PBEsol, harmonic gives the calcium yttrium phosphide Ca3Y5P4 (space group R-3m, #166) (element: Ca) a ratio of the lowest phonon gap's upper edge to its lower (1 if there is no gap) by PBEsol of 1.04, a zero-point energy by PBEsol of 33.3 meV per atom, a vibrational entropy at 298 K by PBEsol of 390 J/(mol K), a mean frequency of Ca's vibrations by PBEsol of 111 cm⁻¹ and a mean force constant of Ca by PBEsol of 31 N/m.
PET-OMAD-S (machine-learned potential) gives the barium magnesium antimonide BaMg2Sb2 (space group P-3m1, #164) a lowest optical phonon at the zone centre (negative if imaginary) of 70.36 cm⁻¹, a mean linear thermal expansion coefficient at 300 K of 13.80 10⁻⁶/K, a thermal expansion coefficient across the c axis at 300 K of 4.494 10⁻⁶/K, a thermal expansion coefficient along the c axis at 300 K of 32.41 10⁻⁶/K, a mean Grüneisen parameter at 300 K of 1.226 and a heat capacity at constant pressure at 300 K of 121.35 J/(mol K).
PET-OMAD-S (machine-learned potential) predicts that cubic ZrC has a mean linear thermal expansion coefficient at 300 K of 4.380 10⁻⁶/K, a mean Grüneisen parameter at 300 K of 1.215, a heat capacity at constant pressure at 300 K of 38.22 J/(mol K) and an entropy at 298.15 K of 34.44 J/(mol K). Experiment gives it a linear thermal expansion coefficient of 6.7 10⁻⁶/K (B1 (NaCl), MC_x), a heat capacity of 38 J/(mol K) and a standard entropy of 33 J/(mol K) (cubic).
PBEsol, harmonic, at constant volume predicts that the lithium dysprosium antimonide Li3DySb2 (space group P-3m1, #164) has a harmonic heat capacity at 298 K by PBEsol of 135.0 J/(mol K).
GGA-PBEsol gives CoAl3 (space group P4/mmm) a lowest optical phonon at the zone centre (negative if imaginary) of 102.1 cm⁻¹, a mean linear thermal expansion coefficient at 300 K of 14.24 10⁻⁶/K, a mean Grüneisen parameter at 300 K of 1.762, a heat capacity at constant pressure at 300 K of 91.88 J/(mol K) and an entropy at 298.15 K of 99.24 J/(mol K).
GGA-PBEsol gives rock-salt ScN (space group Fm-3m, #225) a mean linear thermal expansion coefficient at 300 K of 7.672 10⁻⁶/K, a mean Grüneisen parameter at 300 K of 1.764, a heat capacity at constant pressure at 300 K of 38.08 J/(mol K) and an entropy at 298.15 K of 29.64 J/(mol K). As measured, ScN (Fm-3m) has a linear thermal expansion coefficient of 8.1 10⁻⁶/K (Debye-Scherrer X-ray diffraction), a heat capacity of 37 J/(mol K) and a standard entropy of 29.7 J/(mol K) (298.15 K).
a learned potential, harmonic, on a structure that the potential relaxed and DFT didn't predicts that TaRhGe (space group Pnma) (element: Ge) has a ratio of the lowest phonon gap's upper edge to its lower (1 if there is no gap) by a learned potential of 1.08, a zero-point energy by a learned potential of 33.1 meV per atom, a vibrational entropy at 298 K by a learned potential of 96.0 J/(mol K), a mean frequency of Ge's vibrations by a learned potential of 230 cm⁻¹ and a root-mean-square displacement of Ge along one axis at 298 K by a learned potential of 0.062 Å.
a learned potential, harmonic, at constant volume, on a structure that the potential relaxed and DFT didn't predicts that Li2CdAl2Te5 (space group C2) has a harmonic heat capacity at 298 K by a learned potential of 228 J/(mol K).
GGA-PBEsol predicts that L12 HfRh3 has a lowest optical phonon at the zone centre (negative if imaginary) of 135.8 cm⁻¹, a mean linear thermal expansion coefficient at 300 K of 7.967 10⁻⁶/K, a mean Grüneisen parameter at 300 K of 2.166, a heat capacity at constant pressure at 300 K of 98.84 J/(mol K) and an entropy at 298.15 K of 136.00 J/(mol K).
r2SCAN, harmonic, at constant volume gives AcN (space group P63mc) a harmonic heat capacity at 298 K by r2SCAN of 44.0 J/(mol K).
GGA-PBEsol predicts that the osmium oxide OsO2 (space group P42/mnm, #136) has a lowest optical phonon at the zone centre (negative if imaginary) of 153.2 cm⁻¹, a mean linear thermal expansion coefficient at 300 K of 2.349 10⁻⁶/K, a mean Grüneisen parameter at 300 K of 0.757, a heat capacity at constant pressure at 300 K of 54.63 J/(mol K) and an entropy at 298.15 K of 52.17 J/(mol K). Experiment gives it a linear thermal expansion coefficient of 2.1 10⁻⁶/K (rutile, in the basal plane, 298 K), a heat capacity of 13.646 cal/(mol K) (298 K) and a standard entropy of 12.4 cal/(mol K) (298 K).
PET-OMAD, quasi-harmonic to first order, at constant pressure (on a structure that the potential relaxed and DFT didn't) gives TaSbO4F2 (space group Ima2, #46) a heat capacity at constant pressure at 300 K by a learned potential of 154.4 J/(mol K).
a learned potential, harmonic, on a structure that the potential relaxed and DFT didn't gives the tantalum nickel hydride TaNiH3 (space group Cmcm, #63) (element: H) a ratio of the lowest phonon gap's upper edge to its lower (1 if there is no gap) by a learned potential of 1.39, a zero-point energy by a learned potential of 136.5 meV per atom, a vibrational entropy at 298 K by a learned potential of 73.0 J/(mol K), a mean frequency of H's vibrations by a learned potential of 1114 cm⁻¹ and a root-mean-square displacement of H along one axis at 298 K by a learned potential of 0.140 Å.
GGA-PBEsol predicts that alpha-Ta2C (space group P-3m1, #164) has an entropy at 298.15 K of 71.91 J/(mol K). Experimentally, Ta2C (P-3m1) has a standard entropy of 83.3 J/(mol K) (298 K).
LDA predicts that rock-salt BaSe has a mean linear thermal expansion coefficient at 300 K of 12.63 10⁻⁶/K, a mean Grüneisen parameter at 300 K of 1.417, a heat capacity at constant pressure at 300 K of 49.66 J/(mol K) and an entropy at 298.15 K of 89.44 J/(mol K). Experiment gives BaSe (Fm-3m) a standard entropy of 89.6 J/(mol K) (298 K).
GGA-PBEsol predicts that rhombohedral Sb (space group R-3m, #166) (under 0.5 GPa) has a lowest optical phonon at the zone centre (negative if imaginary) of 84.76 cm⁻¹, a mean linear thermal expansion coefficient at 300 K of 9.534 10⁻⁶/K, a mean Grüneisen parameter at 300 K of 0.941, a heat capacity at constant pressure at 300 K of 24.76 J/(mol K) and an entropy at 298.15 K of 45.85 J/(mol K). Experimentally, Sb (R-3m) at ambient pressure has a linear thermal expansion coefficient of 11 10⁻⁶/K (298 K, approximate) and a Grüneisen parameter of 0.84 (298 K). Experimentally, Sb (metal, R-3m) at ambient pressure has a standard entropy of 45.69 J/(mol K) (298 K). Experimentally, Sb (trigonal, R-3m) at ambient pressure has a heat capacity of 25 J/(mol K) (300 K).
GGA-PBEsol gives sellaite (MgF2) (under 3 GPa) an entropy at 298.15 K of 56.16 J/(mol K). As measured, MgF2 (P42/mnm) at ambient pressure has a standard entropy of 13.68 cal/(mol K) (single crystal, 298.15 K, adiabatic calorimetry).
PET-MAD, anharmonic (SCPH), at 300 K, on a structure that the potential relaxed and DFT didn't gives RbSiBO4 (space group F-43m, #216) (temperature: 300) a volume at 300 K by SCPH in a learned potential of 13.01 Å³ per atom and a vibrational entropy at 300 K by SCPH in a learned potential of 109.9 J/(mol K).
a learned potential, harmonic, on a structure that the potential relaxed and DFT didn't gives the bismuth manganese oxide Bi2MnO6 (space group P312, #149) a ratio of the lowest phonon gap's upper edge to its lower (1 if there is no gap) by a learned potential of 1.18, a zero-point energy by a learned potential of 62.7 meV per atom and a vibrational entropy at 298 K by a learned potential of 195.3 J/(mol K).
GGA-PBEsol gives zinc-blende AlP a mean linear thermal expansion coefficient at 300 K of 2.939 10⁻⁶/K, a mean Grüneisen parameter at 300 K of 0.458, a heat capacity at constant pressure at 300 K of 41.30 J/(mol K) and an entropy at 298.15 K of 42.36 J/(mol K). As measured, it has a linear thermal expansion coefficient of 4.5 10⁻⁶/K (300 K), a heat capacity of 42 J/(mol K) (zincblende, 298.15 K) and a standard entropy of 47.3 J/(mol K) (zincblende, 298.15 K).
PET-OMAD-S (machine-learned potential) predicts that GeSi3 (space group P-4m2, #115) has a lowest optical phonon at the zone centre (negative if imaginary) of 114.0 cm⁻¹, a mean linear thermal expansion coefficient at 300 K of 2.739 10⁻⁶/K, a thermal expansion coefficient across the c axis at 300 K of 2.829 10⁻⁶/K, a thermal expansion coefficient along the c axis at 300 K of 2.559 10⁻⁶/K, a mean Grüneisen parameter at 300 K of 0.402 and a heat capacity at constant pressure at 300 K of 83.56 J/(mol K).
PET-OMAD-S (machine-learned potential) gives hcp Mg (space group P63/mmc) (at 1 GPa) an entropy at 298.15 K of 30.41 J/(mol K). As measured, Mg (hcp, P63/mmc) at ambient pressure has a standard entropy of 32.7 J/(mol K) (298 K).
a learned potential, quasi-harmonic to first order, at constant pressure, on a structure that the potential relaxed and DFT didn't gives KBaBi intermetallic (space group Pnma, #62) a heat capacity at constant pressure at 300 K by a learned potential of 75.9 J/(mol K).
PET-OMat, quasi-harmonic to first order, at constant pressure, on a structure that the potential relaxed and DFT didn't predicts that the samarium aluminum germanide Sm2AlGe2 (space group Immm, #71) has a heat capacity at constant pressure at 300 K by a learned potential of 123.0 J/(mol K).
GGA-PBEsol gives the zirconium ruthenium antimonide ZrRuSb (space group F-43m, #216) a lowest optical phonon at the zone centre (negative if imaginary) of 160.3 cm⁻¹, a mean linear thermal expansion coefficient at 300 K of 7.589 10⁻⁶/K, a mean Grüneisen parameter at 300 K of 1.724, a heat capacity at constant pressure at 300 K of 74.91 J/(mol K) and an entropy at 298.15 K of 108.21 J/(mol K).
GGA-PBEsol gives Mg2Cd intermetallic (space group Cmcm, #63) a mean linear thermal expansion coefficient at 300 K of 25.05 10⁻⁶/K, a mean Grüneisen parameter at 300 K of 1.810, a heat capacity at constant pressure at 300 K of 74.73 J/(mol K) and an entropy at 298.15 K of 110.97 J/(mol K).
PET-MAD, anharmonic (SCPH), at 300 K, on a structure that the potential relaxed and DFT didn't predicts that the rubidium sodium yttrium antimonide Rb2NaYSb2 (space group P-4m2, #115) (temperature: 300) has a volume at 300 K by SCPH in a learned potential of 38.43 Å³ per atom and a vibrational entropy at 300 K by SCPH in a learned potential of 274.2 J/(mol K).
PBEsol, harmonic, at constant volume gives NaAlSeS (space group Ima2) (element: Na) a harmonic heat capacity at 298 K by PBEsol of 90.8 J/(mol K).
PBEsol, harmonic predicts that CsI3 (space group R-3m) (element: Cs) has a ratio of the lowest phonon gap's upper edge to its lower (1 if there is no gap) by PBEsol of 1.7, a zero-point energy by PBEsol of 10.8 meV per atom, a vibrational entropy at 298 K by PBEsol of 246.0 J/(mol K), a harmonic heat capacity at 298 K by PBEsol of 98.8 J/(mol K), a mean frequency of Cs's vibrations by PBEsol of 36 cm⁻¹ and a root-mean-square displacement of Cs along one axis at 298 K by PBEsol of 0.270 Å. In the lab, CsI3 (orthorhombic, Pnma) shows a standard entropy of 238 J/(mol K).
PBEsol+DMFT at 600 K with a fixed double counting, paramagnetic gives Co2B (space group I4/mcm) (double counting: fixed, kelvin: 600) a paramagnet's gap by DMFT of 0.0 eV, a mass enhancement by DMFT of 1.8, an electronic heat capacity coefficient γ by DMFT, per formula unit of 33.6 mJ/(mol K²), a paramagnet's largest lasting local moment along one axis by DMFT of 0.5 μB and a largest instantaneous local moment along one axis by DMFT of 1.49 μB. When Co2B (I4/mcm) is measured, the band gap is 0 eV (a metal, no gap) and the Sommerfeld coefficient is 13.401 mJ/(mol K²).
GGA-PBEsol gives the beryllium zinc selenide BeZnSe2 (space group P-4m2, #115) a mean linear thermal expansion coefficient at 300 K of 7.312 10⁻⁶/K, a mean Grüneisen parameter at 300 K of 0.856, a heat capacity at constant pressure at 300 K of 88.04 J/(mol K) and an entropy at 298.15 K of 115.36 J/(mol K).
a learned potential, harmonic, on a structure that the potential relaxed and DFT didn't predicts that YCuS2 (space group P21/c) has a ratio of the lowest phonon gap's upper edge to its lower (1 if there is no gap) by a learned potential of 1, a zero-point energy by a learned potential of 36.2 meV per atom and a vibrational entropy at 298 K by a learned potential of 122.4 J/(mol K).